Simulation summary

| crystal | space group | method | result |
|---|---|---|---|
| Ni | Fm-3m | DFT (PBEsol) | volume of the conventional unit cell (4 atoms) 41.68 Å³ |
| Hg2GeSiAs4 | #82 | MACE-MPA-0 (machine-learned potential) | volume of the conventional unit cell 411.9 Å³; number of atoms in the cell 16 |
| BaSi | Cmcm | PET-OMat-S (machine-learned potential) | volume of the conventional unit cell 255.8 Å³; number of formula units Z 4; volume per atom 31.97 Å³ |
| shandite-type In2Rh3S2 | - | DFT (r2SCAN) | volume of the conventional unit cell (hexagonal axes, Z = 3) 373.8 Å³ |
| Ga2PSb | #26 | DFT (r2SCAN) | volume of the conventional unit cell 193.9 Å³; number of atoms in the cell 8 |
| ZnSnO2 | #115 | DFT (PBE) | volume of the conventional unit cell (Z = 2) 127.3 Å³ |
| Co5Fe4Ge3 | #47 | DFT (r2SCAN) | volume of the conventional unit cell (12 atoms) 139.6 Å³ |
| CdZn7Pt | #42 | hybrid DFT (HSE06) | volume of the conventional unit cell (36 atoms) 550.6 Å³ |